Calculated properties

compound	space group	system	method	remark	result
KTaP2O6(P2O7)	P212121	Cl on O's site, site 4a at 0.1 0.4 0.92	r2SCAN with HSE06 band edges	further charges may be stable	E(1+/0) - E_VBM 3.90 eV; E_CBM - E(1+/0) 1.53 eV
4H-SiC	-	Cl incorporated on the C sublattice neighboring B incorporated on the C sublattice	hybrid DFT (HSE06)	-	E(2+/1+) - E_VBM 2.18 eV; E_CBM - E(2+/1+) 0.96 eV; E(1+/0) - E_VBM 2.49 eV; E_CBM - E(1+/0) 0.65 eV; E(0/1-) - E_VBM 2.90 eV; E_CBM - E(0/1-) 0.24 eV
Al1 F3	#63	Mg incorporated on the Al sublattice, Wyck. 4a, frac. coords. 0 0 0	hybrid DFT (HSE06)	further charges may be stable	E(0/1-) - E_VBM 1.04 eV; E_CBM - E(0/1-) 9.22 eV
layered perovskite Sr₂TiO₄	-	Ti self-interstitial	r2SCAN with HSE06 band edges	further charges may be stable	E(4+/3+) - E_VBM 3.46 eV; E_CBM - E(4+/3+) 0.06 eV
zinc-blende InP	-	Ta incorporated on the In sublattice	DD-RSH-CAM	-	E(2+/1+) - E_VBM 0.58 eV; E_CBM - E(2+/1+) 0.87 eV; E(1+/0) - E_VBM 0.96 eV; E_CBM - E(1+/0) 0.50 eV
Ga1 O4 V1	#12	Ga self-interstitial	r2SCAN with HSE06 band edges	-	E(3+/2+) - E_VBM 2.12 eV; E_CBM - E(3+/2+) 1.59 eV; E(2+/1+) - E_VBM 3.27 eV; E(1+/0) - E_VBM 3.40 eV
scheelite-type SrCrO₄	-	La incorporated on the Sr sublattice	r2SCAN with HSE06 band edges	further charges may be stable	E(1+/0) - E_VBM 2.79 eV; E_CBM - E(1+/0) 1.06 eV
rock-salt SrS	-	Y incorporated on the Sr sublattice	hybrid DFT (HSE06)	further charges may be stable	E(1+/0) - E_VBM 3.39 eV; E_CBM - E(1+/0) 0.05 eV
As1 Sb1 Se2 Te1	#160	N incorporated on the Te sublattice	hybrid DFT (HSE06)	-	E(0/1-) - E_VBM 0.00 eV; E_CBM - E(0/1-) 0.48 eV
Ba1 Ga2 O8 Si2	#15	N incorporated on the O sublattice, 8f site at (0.14, 0.12, 0.73)	hybrid DFT (HSE06)	-	E(1+/0) - E_VBM 1.38 eV; E_CBM - E(1+/0) 4.62 eV; E(0/1-) - E_VBM 3.18 eV; E_CBM - E(0/1-) 2.82 eV
HT-clinoenstatite MgSiO₃	-	Si-on-Mg antisite defect, 4e (0, 0.1, 0.25)	r2SCAN with HSE06 band edges	further charges may be stable	E(2+/1+) - E_VBM 4.52 eV; E_CBM - E(2+/1+) 2.06 eV; E(1+/0) - E_VBM 4.64 eV; E_CBM - E(1+/0) 1.94 eV
pyrite-type GeN₂	-	Si incorporated on the N sublattice	r2SCAN with HSE06 band edges	-	E(0/1-) - E_VBM 1.09 eV; E_CBM - E(0/1-) 2.77 eV